Calculated properties

Task: estimate the HSE06 with spin–orbit coupling result for conduction-band electrons in zinc tin arsenide (ZnSnAs2) (space group No. 160).
Answer: Seebeck coefficient at 300 K (doping 1e+18 per cm³) -119 μV/K, Seebeck coefficient at 300 K (doping 1e+19 per cm³) -71 μV/K and Seebeck coefficient at 300 K (doping 1e+20 per cm³) -72 μV/K

Task: estimate the HSE06 with spin–orbit coupling result for holes in the valence band of Ba2CaSnSe4 (space group No. 10).
Answer: Seebeck coefficient at 300 K (doping 1e+18 per cm³) 513 μV/K, Seebeck coefficient at 300 K (doping 1e+19 per cm³) 322 μV/K, Seebeck coefficient at 300 K (doping 1e+20 per cm³) 174 μV/K and Seebeck coefficient at 300 K (doping 1e+21 per cm³) 81 μV/K

Task: estimate the HSE06 with spin–orbit coupling result for holes in the valence band of Ga2Al4O9 (space group No. 165).
Answer: Seebeck coefficient at 300 K (doping 1e+18 per cm³) 730 μV/K, Seebeck coefficient at 300 K (doping 1e+19 per cm³) 532 μV/K, Seebeck coefficient at 300 K (doping 1e+20 per cm³) 336 μV/K and Seebeck coefficient at 300 K (doping 1e+21 per cm³) 153 μV/K

Task: estimate the r2SCAN with spin–orbit coupling result for conduction-band electrons in half-Heusler ZrCoBi (remark: The undoped crystal's own electrons and holes change the coefficient by 10 μV/K or more up to 10¹⁹ per cm³ at 900 K, and the second set's often at heavier doping and lower temperature too. Those values hang on the gap, and on giving electrons and holes the same relaxation time. HSE06 gives these bands a gap of 1.24 eV).
Answer: Seebeck coefficient at 300 K (doping 1e+18 per cm³) -677 μV/K, Seebeck coefficient at 300 K (doping 1e+19 per cm³) -479 μV/K, Seebeck coefficient at 300 K (doping 1e+20 per cm³) -282 μV/K and Seebeck coefficient at 300 K (doping 1e+21 per cm³) -104 μV/K

Task: estimate the HSE06 with spin–orbit coupling result for holes in the valence band of TiTa(PO4)3 (space group No. 161) (remark: The holes are so heavy that they may hop rather than move in bands, which the calculation assumes).
Answer: Seebeck coefficient at 300 K (doping 1e+18 per cm³) 711 μV/K, Seebeck coefficient at 300 K (doping 1e+19 per cm³) 514 μV/K, Seebeck coefficient at 300 K (doping 1e+20 per cm³) 320 μV/K and Seebeck coefficient at 300 K (doping 1e+21 per cm³) 138 μV/K

Q: What does r2SCAN with spin–orbit coupling give for conduction-band electrons in Li2AuTl (space group No. 216) (remark: The undoped crystal's own electrons and holes change the coefficient by 10 μV/K or more up to 10²¹ per cm³ at 300 K, up to 10²¹ at 600 K and up to 10²¹ at 900 K, and the second set's often at heavier doping and lower temperature too. Those values hang on the overlap, and on giving electrons and holes the same relaxation time. r2SCAN can close a real gap. HSE06 gives these bands no gap)?
A: The Seebeck coefficient at 300 K (doping 1e+18 per cm³) is 0 μV/K, the Seebeck coefficient at 300 K (doping 1e+19 per cm³) is 0 μV/K, the Seebeck coefficient at 300 K (doping 1e+20 per cm³) is 0 μV/K and the Seebeck coefficient at 300 K (doping 1e+21 per cm³) is 0 μV/K.

Q: What does HSE06 with spin–orbit coupling give for holes in the valence band of thortveitite-type zinc pyrovanadate?
A: The Seebeck coefficient at 300 K (doping 1e+18 per cm³) is 654 μV/K, the Seebeck coefficient at 300 K (doping 1e+19 per cm³) is 456 μV/K, the Seebeck coefficient at 300 K (doping 1e+20 per cm³) is 261 μV/K and the Seebeck coefficient at 300 K (doping 1e+21 per cm³) is 102 μV/K.

Task: estimate the HSE06 with spin–orbit coupling result for electrons in Ca3(BH4)3(BO3) (space group Cmc21).
Answer: Seebeck coefficient at 300 K (doping 1e+18 per cm³) -480 μV/K, Seebeck coefficient at 300 K (doping 1e+19 per cm³) -285 μV/K and Seebeck coefficient at 300 K (doping 1e+20 per cm³) -117 μV/K

Q: What does HSE06 with spin–orbit coupling give for holes in La3Ta2N5Se2 (space group I4/mmm)?
A: The Seebeck coefficient at 300 K (doping 1e+18 per cm³) is 434 μV/K, the Seebeck coefficient at 300 K (doping 1e+19 per cm³) is 246 μV/K, the Seebeck coefficient at 300 K (doping 1e+20 per cm³) is 103 μV/K and the Seebeck coefficient at 300 K (doping 1e+21 per cm³) is 30 μV/K.

Q: What does r2SCAN with spin–orbit coupling give for holes in the valence band of Ca2MgAl2Si3O12 (space group No. 1) (remark: The holes are so heavy that they may hop rather than move in bands, which the calculation assumes)?
A: The Seebeck coefficient at 300 K (doping 1e+18 per cm³) is 811 μV/K, the Seebeck coefficient at 300 K (doping 1e+19 per cm³) is 612 μV/K, the Seebeck coefficient at 300 K (doping 1e+20 per cm³) is 414 μV/K and the Seebeck coefficient at 300 K (doping 1e+21 per cm³) is 213 μV/K.

Q: What does HSE06 give for holes in the valence band of La4Ga2O9 cuspidine (remark: The holes are so heavy that they may hop rather than move in bands, which the calculation assumes)?
A: The Seebeck coefficient at 300 K (doping 1e+18 per cm³) is 755 μV/K, the Seebeck coefficient at 300 K (doping 1e+19 per cm³) is 557 μV/K, the Seebeck coefficient at 300 K (doping 1e+20 per cm³) is 359 μV/K and the Seebeck coefficient at 300 K (doping 1e+21 per cm³) is 166 μV/K.

Task: estimate the r2SCAN with spin–orbit coupling result for holes in the valence band of Ca6Se5S (space group No. 12).
Answer: Seebeck coefficient at 300 K (doping 1e+18 per cm³) 490 μV/K, Seebeck coefficient at 300 K (doping 1e+19 per cm³) 295 μV/K, Seebeck coefficient at 300 K (doping 1e+20 per cm³) 122 μV/K and Seebeck coefficient at 300 K (doping 1e+21 per cm³) 36 μV/K

Task: estimate the r2SCAN with spin–orbit coupling result for holes in the valence band of sillenite Bi12GeO20.
Answer: Seebeck coefficient at 300 K (doping 1e+18 per cm³) 622 μV/K, Seebeck coefficient at 300 K (doping 1e+19 per cm³) 424 μV/K, Seebeck coefficient at 300 K (doping 1e+20 per cm³) 231 μV/K and Seebeck coefficient at 300 K (doping 1e+21 per cm³) 80 μV/K

Task: estimate the HSE06 with spin–orbit coupling result for holes in HfZrO4 (space group P-1).
Answer: Seebeck coefficient at 300 K (doping 1e+18 per cm³) 679 μV/K, Seebeck coefficient at 300 K (doping 1e+19 per cm³) 481 μV/K, Seebeck coefficient at 300 K (doping 1e+20 per cm³) 287 μV/K and Seebeck coefficient at 300 K (doping 1e+21 per cm³) 103 μV/K

Task: estimate the HSE06 with spin–orbit coupling result for conduction-band electrons in strontium nitride fluoride (Sr2NF) (space group No. 227).
Answer: Seebeck coefficient at 300 K (doping 1e+18 per cm³) -367 μV/K, Seebeck coefficient at 300 K (doping 1e+19 per cm³) -180 μV/K and Seebeck coefficient at 300 K (doping 1e+20 per cm³) -54 μV/K

Q: What does r2SCAN with spin–orbit coupling give for conduction-band electrons in cubic AgIn5S8 (remark: The undoped crystal's own electrons and holes change the coefficient by 10 μV/K or more up to 10¹⁸ per cm³ at 600 K and up to 10¹⁹ at 900 K, and the second set's often at heavier doping and lower temperature too. Those values hang on the gap, and on giving electrons and holes the same relaxation time. r2SCAN usually makes a gap too narrow. HSE06 gives these bands a gap of 0.95 eV)?
A: The Seebeck coefficient at 300 K (doping 1e+18 per cm³) is -232 μV/K, the Seebeck coefficient at 300 K (doping 1e+19 per cm³) is -82 μV/K and the Seebeck coefficient at 300 K (doping 1e+20 per cm³) is -23 μV/K.

Q: What does HSE06 with spin–orbit coupling give for holes in the valence band of AgMg2GaS4 (space group No. 121)?
A: The Seebeck coefficient at 300 K (doping 1e+18 per cm³) is 737 μV/K, the Seebeck coefficient at 300 K (doping 1e+19 per cm³) is 539 μV/K, the Seebeck coefficient at 300 K (doping 1e+20 per cm³) is 343 μV/K and the Seebeck coefficient at 300 K (doping 1e+21 per cm³) is 161 μV/K.

Q: What does r2SCAN with spin–orbit coupling give for holes in the valence band of spinel CdSc2S4?
A: The Seebeck coefficient at 300 K (doping 1e+18 per cm³) is 563 μV/K, the Seebeck coefficient at 300 K (doping 1e+19 per cm³) is 367 μV/K, the Seebeck coefficient at 300 K (doping 1e+20 per cm³) is 188 μV/K and the Seebeck coefficient at 300 K (doping 1e+21 per cm³) is 65 μV/K.

Q: What does r2SCAN with spin–orbit coupling give for electrons in BaSr(SeO4)2 (space group R-3)?
A: The Seebeck coefficient at 300 K (doping 1e+18 per cm³) is -417 μV/K, the Seebeck coefficient at 300 K (doping 1e+19 per cm³) is -225 μV/K and the Seebeck coefficient at 300 K (doping 1e+20 per cm³) is -75 μV/K.

Q: What does r2SCAN with spin–orbit coupling give for conduction-band electrons in Aurivillius-phase strontium bismuth niobate (space group No. 36)?
A: The Seebeck coefficient at 300 K (doping 1e+18 per cm³) is -566 μV/K, the Seebeck coefficient at 300 K (doping 1e+19 per cm³) is -369 μV/K, the Seebeck coefficient at 300 K (doping 1e+20 per cm³) is -178 μV/K and the Seebeck coefficient at 300 K (doping 1e+21 per cm³) is -33 μV/K.

Q: What does HSE06 with spin–orbit coupling give for holes in the valence band of KZnB3O6 (space group No. 2)?
A: The Seebeck coefficient at 300 K (doping 1e+18 per cm³) is 703 μV/K, the Seebeck coefficient at 300 K (doping 1e+19 per cm³) is 505 μV/K, the Seebeck coefficient at 300 K (doping 1e+20 per cm³) is 308 μV/K and the Seebeck coefficient at 300 K (doping 1e+21 per cm³) is 124 μV/K.

Q: What does r2SCAN with spin–orbit coupling give for conduction-band electrons in KNaSO4 (space group No. 156)?
A: The Seebeck coefficient at 300 K (doping 1e+18 per cm³) is -417 μV/K, the Seebeck coefficient at 300 K (doping 1e+19 per cm³) is -226 μV/K and the Seebeck coefficient at 300 K (doping 1e+20 per cm³) is -75 μV/K.

Task: estimate the r2SCAN with spin–orbit coupling result for conduction-band electrons in lithium peroxide (Li2O2) (space group No. 12).
Answer: Seebeck coefficient at 300 K (doping 1e+18 per cm³) -576 μV/K, Seebeck coefficient at 300 K (doping 1e+19 per cm³) -379 μV/K, Seebeck coefficient at 300 K (doping 1e+20 per cm³) -189 μV/K and Seebeck coefficient at 300 K (doping 1e+21 per cm³) -52 μV/K

Q: What does HSE06 with spin–orbit coupling give for conduction-band electrons in cubic perovskite barium stannate?
A: The Seebeck coefficient at 300 K (doping 1e+18 per cm³) is -291 μV/K, the Seebeck coefficient at 300 K (doping 1e+19 per cm³) is -118 μV/K and the Seebeck coefficient at 300 K (doping 1e+20 per cm³) is -30 μV/K.